Calculated properties

Cs2KNi3O6 in P6/mmm was studied in r2SCAN+U, where its cell volume V equals 438.0 Å³ and its number of formula units Z equals 2.
Cs2AgAuCl5F in #42 was studied in PBEsol+D3, where its unit cell volume (Z = 4) equals 1069 Å³.
AuAg in #166 was studied in r2SCAN meta-GGA, where its unit cell volume (hexagonal axes, 6 atoms) equals 104.4 Å³ and its volume per atom equals 17.39 Å³.
Within r2SCAN meta-GGA, Sc6As5Te in #12 is found to have a cell volume V of 510.7 Å³, a number of atoms in the cell of 24 and a volume per atom of 21.28 Å³.